Computed values

Compound, Space group, Case, Theory, Surface ionization energy [eV]
RbNaS, P4/nmm, "(100) surface, ending in half a plane of RbNaS over RbNaS, from the bulk band edges", HSE06, 4.3
Ba4ZrRu3O12, R-3m, (01-12) surface, r²SCAN, 3.1